Simulation summary

BaCaO6Sn2 (P4mm) by rigid-ion Morse (force field) -> cell volume 135.2 Å³, number of formula units Z 1
CoNi2Te2 (Ibam) by DFT (PBEsol) -> cell volume 313.8 Å³, number of formula units Z 4
Pt6SbSc (P4/mmm) by r2SCAN meta-GGA -> cell volume 129.4 Å³, number of formula units Z 1
Sn3Ta5O15 (Pc) by r2SCAN meta-GGA -> cell volume (46 atoms) 642.2 Å³, volume per atom 13.96 Å³
O8Sn3Ti (Immm) by HSE06 hybrid DFT -> cell volume 278.3 Å³, number of formula units Z 2, volume per atom 11.60 Å³
Au3Ta (P4/mmm) by HSE12s -> cell volume (Z = 1) 69.77 Å³
IrTiVW (F-43m) by r2SCAN meta-GGA -> cell volume 232.2 Å³, number of formula units Z 4
GaOsSc2 (Fm-3m) by r2SCAN meta-GGA -> cell volume (Z = 4) 277.1 Å³
CdMgSe4 (P2_1/c) by r2SCAN+rVV10 -> cell volume 279.4 Å³, number of formula units Z 2
AgSe3 (P4/mmm) by r2SCAN meta-GGA -> cell volume 92.49 Å³, number of atoms in the cell 4
cubic scandium nitride by rSCAN -> cell volume (Z = 4) 91.35 Å³, volume per atom 11.42 Å³
Ba4Ge9SiSn2 (Cm) by DFT (PBEsol) -> cell volume (32 atoms) 785.1 Å³
antifluorite rubidium selenide by WC -> cell volume 502.8 Å³, number of atoms in the cell 12, volume per atom 41.90 Å³
potassium calcium bromide (Cmcm) by PET-OMat-S (machine-learned potential) -> cell volume 676.4 Å³, number of atoms in the cell 20
Pb3S2Se (C2/c) by DFT-LDA -> cell volume 622.9 Å³, number of atoms in the cell 24
GaLiO6Pd2 (P-31m) by r2SCAN meta-GGA -> cell volume 120.3 Å³, number of atoms in the cell 10